Simulation summary

compound  space group  case  experiment  theory  result
CuSScSe2Sr  Cmcm, orthorhombic  at 600 K  -  DFT (r2SCAN)  lattice thermal conductivity 1.5 W m⁻¹ K⁻¹; isotopically pure lattice thermal conductivity 1.5 W m⁻¹ K⁻¹; lattice thermal conductivity at a grain size of 100 nm 1.3 W m⁻¹ K⁻¹; phonon thermal diffusivity Dph 0.80 mm²/s; constant-volume heat capacity 1.89 MJ/(m³ K); anharmonic linewidth/frequency (heat-capacity-weighted, %) 5.8
Na2O2Pt  Immm, orthorhombic  at 300 K  -  DFT (r2SCAN)  lattice thermal conductivity 21 W m⁻¹ K⁻¹; isotopically pure lattice thermal conductivity 21 W m⁻¹ K⁻¹; lattice thermal conductivity at a grain size of 100 nm 14 W m⁻¹ K⁻¹; phonon thermal diffusivity Dph 8.4 mm²/s; constant-volume heat capacity 2.54 MJ/(m³ K); anharmonic linewidth/frequency (heat-capacity-weighted, %) 1.4
FeMgO4Sc  Imma, orthorhombic  at 600 K  -  r2SCAN+U  lattice thermal conductivity (κl) along [100] 10 W m⁻¹ K⁻¹; lattice thermal conductivity along the b axis 12 W m⁻¹ K⁻¹; phonon thermal conductivity parallel to c 10 W m⁻¹ K⁻¹
GdP5  P21/m, monoclinic  at 600 K  -  DFT (r2SCAN)  lattice thermal conductivity 3.4 W m⁻¹ K⁻¹; isotopically pure lattice thermal conductivity 3.4 W m⁻¹ K⁻¹; lattice thermal conductivity at a grain size of 100 nm 2.3 W m⁻¹ K⁻¹; phonon thermal diffusivity Dph 1.8 mm²/s; constant-volume heat capacity 1.91 MJ/(m³ K); anharmonic linewidth/frequency (heat-capacity-weighted, %) 2.3
Ba2BiMgSb  Cmc21, orthorhombic  at 300 K  -  r2SCAN+rVV10  lattice thermal conductivity 1.6 W m⁻¹ K⁻¹; isotopically pure lattice thermal conductivity 1.6 W m⁻¹ K⁻¹; lattice thermal conductivity at a grain size of 100 nm 1.1 W m⁻¹ K⁻¹; phonon thermal diffusivity Dph 1.5 mm²/s; constant-volume heat capacity 1.04 MJ/(m³ K); anharmonic linewidth/frequency (heat-capacity-weighted, %) 1.7
GePS  Pnna  at 300 K  -  r2SCAN+rVV10  lattice thermal conductivity (κl) along [100] 10 W m⁻¹ K⁻¹; lattice thermal conductivity along the b axis 12 W m⁻¹ K⁻¹; phonon thermal conductivity parallel to c 1.3 W m⁻¹ K⁻¹
Na2SrP4O12  P4/nbm  at 600 K  -  DFT (r2SCAN)  lattice thermal conductivity (κl) along [100] 1.3 W m⁻¹ K⁻¹; lattice thermal conductivity along the b axis 1.3 W m⁻¹ K⁻¹; phonon thermal conductivity parallel to c 1.3 W m⁻¹ K⁻¹
Sr2CuFeO3S  P4/nmm  at 300 K  -  DFT (r2SCAN)  lattice thermal conductivity 2.5 W m⁻¹ K⁻¹; isotopically pure lattice thermal conductivity 2.5 W m⁻¹ K⁻¹; lattice thermal conductivity at a grain size of 100 nm 2.0 W m⁻¹ K⁻¹; phonon thermal diffusivity Dph 1.0 mm²/s; constant-volume heat capacity 2.44 MJ/(m³ K); anharmonic linewidth/frequency (heat-capacity-weighted, %) 6.3
MnO8Se2Sr  R-3, rhombohedral  at 300 K  -  r2SCAN+U  lattice thermal conductivity 1.0 W m⁻¹ K⁻¹; isotopically pure lattice thermal conductivity 1.0 W m⁻¹ K⁻¹; lattice thermal conductivity at a grain size of 100 nm 0.99 W m⁻¹ K⁻¹; phonon thermal diffusivity Dph 0.44 mm²/s; constant-volume heat capacity 2.35 MJ/(m³ K); anharmonic linewidth/frequency (heat-capacity-weighted, %) 8.0
scandium(III) telluride (Sc2Te3)  Fddd, orthorhombic  at 600 K  -  r2SCAN+rVV10  lattice thermal conductivity 1.8 W m⁻¹ K⁻¹; isotopically pure lattice thermal conductivity 1.8 W m⁻¹ K⁻¹; lattice thermal conductivity at a grain size of 100 nm 1.2 W m⁻¹ K⁻¹; phonon thermal diffusivity Dph 1.3 mm²/s; constant-volume heat capacity 1.38 MJ/(m³ K); anharmonic linewidth/frequency (heat-capacity-weighted, %) 3.7
SrCa3Se4  P4/mmm  at 300 K  -  r2SCAN+rVV10  lattice thermal conductivity 11 W m⁻¹ K⁻¹; isotopically pure lattice thermal conductivity 11 W m⁻¹ K⁻¹; lattice thermal conductivity at a grain size of 100 nm 6.4 W m⁻¹ K⁻¹; phonon thermal diffusivity Dph 7.3 mm²/s; constant-volume heat capacity 1.47 MJ/(m³ K); anharmonic linewidth/frequency (heat-capacity-weighted, %) 0.95
CuF6In  R-3, rhombohedral  at 300 K  -  DFT (r2SCAN)  lattice thermal conductivity 7.2 W m⁻¹ K⁻¹; isotopically pure lattice thermal conductivity 7.2 W m⁻¹ K⁻¹; lattice thermal conductivity at a grain size of 100 nm 4.9 W m⁻¹ K⁻¹; phonon thermal diffusivity Dph 2.6 mm²/s; constant-volume heat capacity 2.76 MJ/(m³ K); anharmonic linewidth/frequency (heat-capacity-weighted, %) 2.5
iron(III) oxide (Fe2O3)  Pna21, orthorhombic  at 600 K  -  r2SCAN+U  lattice thermal conductivity 2.3 W m⁻¹ K⁻¹; isotopically pure lattice thermal conductivity 2.3 W m⁻¹ K⁻¹; lattice thermal conductivity at a grain size of 100 nm 2.1 W m⁻¹ K⁻¹; phonon thermal diffusivity Dph 0.64 mm²/s; constant-volume heat capacity 3.60 MJ/(m³ K); anharmonic linewidth/frequency (heat-capacity-weighted, %) 5.8
CdO3V  Pnma, orthorhombic  at 300 K  -  r2SCAN+U  lattice thermal conductivity (κl) along [100] 2.8 W m⁻¹ K⁻¹; lattice thermal conductivity along the b axis 5.3 W m⁻¹ K⁻¹; phonon thermal conductivity parallel to c 2.5 W m⁻¹ K⁻¹
stannite copper zinc germanium sulfide  I-42m, tetragonal  at 300 K  -  DFT (r2SCAN)  lattice thermal conductivity 9.2 W m⁻¹ K⁻¹; isotopically pure lattice thermal conductivity 9.3 W m⁻¹ K⁻¹; lattice thermal conductivity at a grain size of 100 nm 3.8 W m⁻¹ K⁻¹; phonon thermal diffusivity Dph 4.6 mm²/s; constant-volume heat capacity 2.02 MJ/(m³ K); anharmonic linewidth/frequency (heat-capacity-weighted, %) 2.4
ZnB2O4  C2/c  at 300 K  -  DFT (r2SCAN)  lattice thermal conductivity (κl) along [100] 6.9 W m⁻¹ K⁻¹; lattice thermal conductivity along the b axis 8.1 W m⁻¹ K⁻¹; phonon thermal conductivity parallel to c 14 W m⁻¹ K⁻¹
NbO6RuSr2  I4/m, tetragonal  at 300 K  -  DFT (r2SCAN)  lattice thermal conductivity (κl) along [100] 4.3 W m⁻¹ K⁻¹; lattice thermal conductivity along the b axis 4.3 W m⁻¹ K⁻¹; phonon thermal conductivity parallel to c 5.0 W m⁻¹ K⁻¹
Ag2MgP2S6  C2/c  at 300 K  -  r2SCAN+rVV10  lattice thermal conductivity 1.5 W m⁻¹ K⁻¹; isotopically pure lattice thermal conductivity 1.5 W m⁻¹ K⁻¹; lattice thermal conductivity at a grain size of 100 nm 1.1 W m⁻¹ K⁻¹; phonon thermal diffusivity Dph 0.88 mm²/s; constant-volume heat capacity 1.72 MJ/(m³ K); anharmonic linewidth/frequency (heat-capacity-weighted, %) 6.2
ZnTiN2  Pna21  at 300 K  -  DFT (r2SCAN)  lattice thermal conductivity (κl) along [100] 25 W m⁻¹ K⁻¹; lattice thermal conductivity along the b axis 25 W m⁻¹ K⁻¹; phonon thermal conductivity parallel to c 25 W m⁻¹ K⁻¹
BaF4OTi  Pbcm, orthorhombic  at 300 K  -  DFT (r2SCAN)  lattice thermal conductivity (κl) along [100] 0.98 W m⁻¹ K⁻¹; lattice thermal conductivity along the b axis 1.7 W m⁻¹ K⁻¹; phonon thermal conductivity parallel to c 2.6 W m⁻¹ K⁻¹
BLa3O9Te  P63, hexagonal  at 300 K  -  DFT (r2SCAN)  lattice thermal conductivity 2.6 W m⁻¹ K⁻¹; isotopically pure lattice thermal conductivity 2.7 W m⁻¹ K⁻¹; lattice thermal conductivity at a grain size of 100 nm 1.9 W m⁻¹ K⁻¹; phonon thermal diffusivity Dph 1.2 mm²/s; constant-volume heat capacity 2.19 MJ/(m³ K); anharmonic linewidth/frequency (heat-capacity-weighted, %) 2.0
Sr3Mn2O6  R-3c  at 300 K  -  r2SCAN+U  lattice thermal conductivity 5.8 W m⁻¹ K⁻¹; isotopically pure lattice thermal conductivity 5.8 W m⁻¹ K⁻¹; lattice thermal conductivity at a grain size of 100 nm 4.1 W m⁻¹ K⁻¹; phonon thermal diffusivity Dph 2.3 mm²/s; constant-volume heat capacity 2.57 MJ/(m³ K); anharmonic linewidth/frequency (heat-capacity-weighted, %) 1.8
beryllium oxide (BeO)  P63/m, hexagonal  at 300 K  BeO (P63mc): thermal conductivity = 240 W/(m K) (298 K)  DFT (r2SCAN)  lattice thermal conductivity 83 W m⁻¹ K⁻¹; isotopically pure lattice thermal conductivity 84 W m⁻¹ K⁻¹; lattice thermal conductivity at a grain size of 100 nm 36 W m⁻¹ K⁻¹; phonon thermal diffusivity Dph 31 mm²/s; constant-volume heat capacity 2.69 MJ/(m³ K); anharmonic linewidth/frequency (heat-capacity-weighted, %) 0.88
Ca5FeSi6O18  P-1  at 600 K  -  r2SCAN+U  lattice thermal conductivity (κl) along [100] 2.9 W m⁻¹ K⁻¹; lattice thermal conductivity along the b axis 1.8 W m⁻¹ K⁻¹; phonon thermal conductivity parallel to c 2.0 W m⁻¹ K⁻¹